rhombohedral ZnInAsSe (R3m, rhombohedral), under biaxial strain of -0.5% in the (0001) plane by DFT (PBEsol) -> V/N 25 A^3/atom